Simulation summary

Mg2CdZn2S5 [I-4m2]; DFT (PBEsol) (remark: without LO-TO splitting); highest zone-center phonon 408 cm⁻¹
IrSr₂ [Fm3̄m, no. 225]; PET-OMAD-S (machine-learned potential) (remark: without LO-TO splitting); highest zone-center phonon 135 cm⁻¹